DFT results

Ni-Sn compound Ni3Sn4 (No. 12)
functional: r2SCAN, with independent particles
film's extinction coefficient k at 193 nm: 2.34
film's refractive index n at 193 nm: 1.05

ruthenium antimonide Ru3Sb (No. 194), (10-10) slab, slab: large
functional: RPBE
adsorption energy of CO by RPBE: -1.47 eV

SrPbSiS4 (P21/m)
functional: r2SCAN+rVV10
volume: 24.1 Å³/atom

Mn-Au-Al compound MnAuAl2 (No. 123)
functional: r2SCAN
interband ε2 (3 eV): 14
interband ε2 (5 eV): 8.5

LiFeMoO4Cl (No. 11)
functional: r2SCAN+U
energy above hull: 0.0 meV/atom
density: 3.47 g/cm³

Mg-Pt-In compound Mg8PtIn5 (No. 119)
functional: r2SCAN
unscreened plasma energy of free electrons: 4.26 eV
lowest plasmon: 11.52 eV
plasmonic quality −ε1/ε2 at 633 nm: 0.94
sunlight absorbed by an opaque piece: 22 %
daylight through a 10 nm film: 16 %
width of hyperbolic range: 0.00 eV

ScCu5 (F-43m)
functional: MACE-MPA-0 (machine-learned potential)
remark: without LO-TO splitting
highest zone-center phonon frequency: 311 cm-1

Zr-Ti-Ni compound Zr2TiNi (No. 99)
functional: PBEsol
phonon-limited resistivity at 300 K: 70.2 μΩ cm

barium silver cobalt fluoride BaAgCoF6 (No. 1)
functional: r2SCAN+U
field gradient Vzz (Ag): -1.35 ×10²¹ V/m²
field gradient's asymmetry (Ag): 0.79
field gradient Vzz (Ba): 1.69 ×10²¹ V/m²
field gradient's asymmetry (Ba): 0.82
quadrupole coupling size (Ba): 9.63 MHz
highest NQR line (Ba): 5.33 MHz

vanadium selenide VSe5 (No. 20)
functional: r2SCAN+rVV10
volume: 25.1 Å³/atom

barium plutonium vanadium oxide BaPuV2O8 (No. 12)
functional: r2SCAN
sizes of spin moments (with spin-orbit coupling, Pu): 3.33 μB
net spin moment (with spin-orbit coupling): 3.84 μB per formula unit

Sr-Pt-Au-In compound SrPtAu2In (No. 44)
functional: r2SCAN
elastic constant (C11): 88.0 GPa
elastic constant (C12): 67.9 GPa
elastic constant (C13): 79.3 GPa
elastic constant (C22): 100 GPa
elastic constant (C23): 80.7 GPa
elastic constant (C33): 137 GPa

cubic perovskite SrFeO3 (Pm-3m)
functional: HISS
volume: 11.2 Å³/atom

Cu2BeSiSe4 (No. 121), Be antisite on the Si site (Be_Si), in the growth that favours it most
functional: r2SCAN with HSE06 band edges
remark: further charges may be stable
formation energy with Fermi level at valence band top (charge 0): 1.47 eV
formation energy with Fermi level at valence band top (charge -1): 1.59 eV
formation energy with Fermi level at valence band top (charge -2): 2.08 eV

Sr3P4O13 (P-1), at 300 K
functional: r2SCAN
lattice thermal conductivity (a): 0.92 W/(m K)
lattice thermal conductivity (b): 1.0 W/(m K)
lattice thermal conductivity (c): 0.95 W/(m K)

rhodium aluminum silicide Rh4AlSi3 (No. 146)
functional: r2SCAN
electron phonon coupling lambda: 0.72
three lowest branches share of lambda: 31 %
superconducting temperature: 5.8 K
superconducting temperature anisotropic: 6.5 K
superconducting temperature by McMillan's formula: 6.3 K
superconducting temperature by Allen and Dynes formula: 6.5 K

iron cobalt germanide FeCo3Ge (No. 63), (001) slab, 7.9 Å film
functional: HSE03
work function: 4.57 eV

vanadium iron fluoride VFeF6 (No. 148), -2% biaxial strain in the (0001) plane
functional: PBEsol
remark: without LO-TO splitting
highest zone-center phonon frequency: 556 cm-1

lead palladium chloride Pb2PdCl6 (No. 14), at 300 K
functional: r2SCAN+rVV10
lattice thermal conductivity: 0.63 W/(m K)
isotopically pure lattice thermal conductivity: 0.63 W/(m K)
lattice thermal conductivity in 100 nm grains: 0.54 W/(m K)
lattice thermal diffusivity: 0.40 mm²/s
isochoric heat capacity: 1.57 MJ/(m³ K)
heat capacity weighted anharmonic linewidth percent of frequency: 6.4

radium hafnium oxide RaHfO3 (No. 221)
functional: PBEsol
lowest optical phonon at the zone centre (negative if imaginary): 107.8 cm⁻¹
mean electronic relative permittivity: 4.840
long-wavelength refractive index (mean over directions): 2.200
birefringence (extraordinary less ordinary index): 0.000

Ba-Pd-Zn compound Ba4PdZn3 (No. 25)
functional: r2SCAN
elastic constant (C11): 42.9 GPa
elastic constant (C12): 17.8 GPa
elastic constant (C13): 15.6 GPa
elastic constant (C22): 32.0 GPa
elastic constant (C23): 17.4 GPa
elastic constant (C33): 18.0 GPa

Gd6TcO12 (R-3)
functional: r2SCAN
field gradient Vzz (Gd): -25.4 ×10²¹ V/m²
field gradient's asymmetry (Gd): 0.41
quadrupole coupling size (Gd): 781 MHz
highest NQR line (Gd): 401 MHz
field gradient Vzz (Tc): -12.0 ×10²¹ V/m²
field gradient's asymmetry (Tc): 0.00

cesium manganese sulfide Cs2Mn3S4 (No. 72)
functional: r2SCAN+rVV10 shifted to the HSE06 gap
refractive index at long wavelengths: 2.12
electronic permittivity: 4.49
refractive index at 589 nm: 2.20
birefringence at long wavelengths: 0.094
birefringence at 589 nm: 0.118
Abbe number: 17

sodium iridium oxide Na3Ir2O6 (No. 148)
functional: r2SCAN
nearest neighbours (Ir–O): 1.98 Å
nearest neighbours (Na–O): 2.30 Å